First-principles data

Crystal, Symmetry, Method, Result
Ti5B6, Cmmm, r2SCAN, elastic constant C44 211 GPa; elastic constant C55 247 GPa; elastic constant C66 220 GPa
Fe3CrNb2, R-3m, r2SCAN, elastic constant C11 302 GPa; elastic constant C12 122 GPa; elastic constant C13 94.3 GPa; elastic constant C33 284 GPa; elastic constant C44 77.8 GPa; elastic constant C14 11.2 GPa
Ra2B2O5, P-1, r2SCAN, elastic constant C11 98.2 GPa; elastic constant C12 50.2 GPa; elastic constant C13 62.4 GPa; elastic constant C22 55.2 GPa; elastic constant C23 41.1 GPa; elastic constant C33 93.7 GPa
C5H18N2O21Se6V3, P1, r2SCAN+U+rVV10, elastic constant C11 55.7 GPa; elastic constant C12 16.8 GPa; elastic constant C13 20.1 GPa; elastic constant C22 64.8 GPa; elastic constant C23 22.7 GPa; elastic constant C33 54.1 GPa
GaC4N2H4Cl3, C2/c, r2SCAN+rVV10, elastic constant C46 -4.0 GPa
K3Lu(PO4)2 (potassium lutetium double phosphate), P2_1/m, r2SCAN, elastic constant C46 13.0 GPa
Cu3AsSe2S2, C2, r2SCAN, elastic constant C46 -0.2 GPa
Zn3Ba, Cmcm, r2SCAN, elastic constant C44 7.7 GPa; elastic constant C55 31.2 GPa; elastic constant C66 16.8 GPa
Na2CaP2O7, P-1, r2SCAN, elastic constant C45 -0.6 GPa; elastic constant C46 5.1 GPa; elastic constant C56 -8.1 GPa
Sc6Se2S, P2_1/c, r2SCAN, elastic constant C46 5.8 GPa
ZrMnO3, R-3, r2SCAN+U, elastic constant C15 -4.4 GPa
orthorhombic Mn2B, Fddd, r2SCAN, elastic constant C11 509 GPa; elastic constant C12 106 GPa; elastic constant C13 82.8 GPa; elastic constant C22 450 GPa; elastic constant C23 104 GPa; elastic constant C33 452 GPa